Calculated properties

Task: estimate the r2SCAN+U result for trigonal ZnCoTeO6 (P-31c) (at 300 K).
Answer: phonon frequency below which 50% of the heat is carried for a grain size of 100 nm 92 cm-1 and phonon frequency below which 90% of the heat is carried for a grain size of 100 nm 275 cm-1

Q: What does r2SCAN+rVV10 give for monoclinic Rb2MoO2S2 (C2/c) (at 300 K)?
A: The phonon frequency below which 50% of the heat is carried for a grain size of 100 nm is 37 cm-1.

Q: What does r2SCAN+U give for monoclinic HfV2O6 (C2/m) (at 600 K)?
A: The phonon frequency below which 50% of the heat is carried for a grain size of 100 nm is 77 cm-1 and the phonon frequency below which 90% of the heat is carried for a grain size of 100 nm is 652 cm-1.

Task: estimate the r2SCAN meta-GGA result for Lu2Mo3O12 (C2/c) (at 600 K).
Answer: phonon frequency below which 50% of the heat is carried for a grain size of 100 nm 57 cm-1 and phonon frequency below which 90% of the heat is carried for a grain size of 100 nm 695 cm-1